First-principles data

formula; symmetry; method; result
monoclinic BiCa2Cl8Na; P2/m; r2SCAN+rVV10; "effective electron mass m*e (∥ [101]) 0.37 mₑ; me* (2° from [10−1]) 25 mₑ"
monoclinic CdF8Tl2; C2/m; r2SCAN; "me* (6° from [10−1]) 0.41 mₑ; electron effective mass along b 0.44 mₑ; electron effective mass at 20° from the normal to the ab plane 0.52 mₑ"
RbRhS2; R-3m; r2SCAN; "ab-plane effective electron mass 0.38 mₑ; conduction-band effective mass along c 0.73 mₑ"
orthorhombic CdC10N2H8Br2; Cmmm; r2SCAN+rVV10; "conduction-band effective mass along c 1.6 mₑ; electron effective mass along b 37 mₑ; electron effective mass along a 47 mₑ"
monoclinic K2SbTe4Y; P2/m; r2SCAN+rVV10; "electron effective mass along b 0.15 mₑ; electron effective mass me* at 3° from a 0.32 mₑ; electron effective mass at 3° from the normal to the ab plane 0.64 mₑ"
monoclinic F7PuTc; P21; r2SCAN; "electron effective mass me* at 6° from a 3.5 mₑ; electron effective mass along b 5.2 mₑ; electron effective mass at 6° from the normal to the ab plane 9.1 mₑ"
orthorhombic KO5PuRb2; Immm; r2SCAN; "electron effective mass along a 2.0 mₑ; electron effective mass along b 20 mₑ"
monoclinic Ce3NOSe2; C2/m; r2SCAN; "electron effective mass along b 1.4 mₑ; me* (17° from [101]) 2.8 mₑ; me* (9° from [10−1]) 3.0 mₑ"
orthorhombic HfLa2N5V; Cmc21; r2SCAN; "electron effective mass along a 0.38 mₑ; conduction-band effective mass along c 0.57 mₑ; electron effective mass along b 1.9 mₑ"
Bi3Mn2Sb3O14; R-3m; r2SCAN+U; "ab-plane effective electron mass 0.54 mₑ; conduction-band effective mass along c 0.92 mₑ"
rhombohedral Ce5Gd2O13; R3m; r2SCAN; ab-plane effective electron mass 8.2 mₑ
Ba2WS5; I4mm; r2SCAN+rVV10; "ab-plane effective electron mass 0.65 mₑ; conduction-band effective mass along c 2.9 mₑ"